Calculated properties

crystal; symmetry; method; absolute value of the piezoelectric charge constant d33 along the c axis [pC/N]
Sm3NbO7; Amm2; r2SCAN, for one domain at 0 K; 18.1